First-principles data

Compound	Symmetry	Theory	Result
α-MgH2	P42/mnm	LDA	unit cell volume (6 atoms) 58.26 Å³
CaF2	P42/mnm	PW91	unit cell volume (Z = 2) 96.91 Å³
HgZnTe2	P-4m2	PET-MAD-S 1.6+D3(BJ) (machine-learned potential)	unit cell volume 124.8 Å³; number of formula units Z 1
VNb4TaN6	P-6	r²SCAN	unit cell volume 133.1 Å³; number of formula units Z 1
OsFe3Sc2	P63/mmc	r²SCAN	unit cell volume (Z = 2) 181.2 Å³
PbBa4Ra4Ge3	Pm	r²SCAN+rVV10	unit cell volume (12 atoms) 496.8 Å³
Bi4Pd3Ca2	I4/mmm	r²SCAN	unit cell volume 918.0 Å³; number of formula units Z 4; volume per atom 25.50 Å³
Li2NaF3	P2/m	PBEsol	unit cell volume 115.5 Å³; number of atoms in the cell 12; volume per atom 9.625 Å³